Simulation summary

strontium peroxide (No. 139) by HSE06+D3 -> cell volume 80.76 Å³, number of formula units Z 2, volume per atom 13.46 Å³
Ba3Ni intermetallic (No. 65) by r2SCAN -> cell volume 394.8 Å³, number of formula units Z 2, volume per atom 49.35 Å³
V2Al intermetallic (No. 139) by PET-OMAD-S (machine-learned potential) -> unit-cell volume (Z = 2) 83.14 Å³
ordered ZnP0.5Sb1.5 (No. 36) by PBEsol -> conventional cell volume 645.9 Å³, number of atoms in the cell 24, volume per atom 26.91 Å³
Cd2PbRbCsSe4 (No. 8) by HSE06 -> volume of the conventional unit cell (Z = 2) 591.8 Å³
lutetium iodide (No. 167) by r2SCAN -> volume of the conventional unit cell (hexagonal axes, Z = 6) 970.1 Å³, volume per atom 40.42 Å³
CrGeMoO6 (P42nm) by r2SCAN+U -> unit cell volume 182.3 Å³, number of atoms in the cell 18
NbNi intermetallic (No. 63) by PBEsol -> conventional cell volume 111.9 Å³, number of formula units Z 4
Si2TeS3 (C2) by PBEsol -> unit-cell volume (12 atoms) 296.7 Å³
sodium iridium sulfide NaIrS2 (No. 156) by HSE06 -> unit-cell volume (Z = 1) 77.62 Å³
iron aluminum nitride FeAl3N4 (No. 186) by r2SCAN -> cell volume (16 atoms) 171.7 Å³
Nb2SeTe3 (P3m1) by PBE+rVV10L -> unit-cell volume 154.7 Å³, number of formula units Z 1
molybdenum disulfide (No. 187) by PET-OMat-S+D3(BJ) (machine-learned potential) -> unit cell volume 56.21 Å³, number of formula units Z 1, volume per atom 18.74 Å³
Y2NiGa intermetallic (No. 123) by LDA -> unit cell volume (4 atoms) 78.34 Å³, volume per atom 19.58 Å³
Zn2SeTe (No. 156) by PET-OMat-S (machine-learned potential) -> unit cell volume 106.4 Å³, number of formula units Z 1, volume per atom 26.60 Å³
Be4SiN4 (P63mc) by r2SCAN -> volume of the unit cell 135.2 Å³, number of atoms in the cell 18